compound  symmetry  case  functional  result
C14H24N2NiO15P4  C2/c  +2% biaxial strain in the (001) plane  DFT (LDA)  magnetic moment per atom 0.0 μB/atom
SrCeAlS4  P21/m, #11  -  DFT-r2SCAN  ΔE_hull 31 meV atom⁻¹; atomisation energy per atom 5.06 eV atom⁻¹; ρ_calc 3.71 g/cc
TiMo3  Immm  -  DFT-r2SCAN  V/N 16 Å³/atom
Zr2Co3Ge4 (001)  Cmce, #64  no spin  DFT-r2SCAN  work function 4.2 eV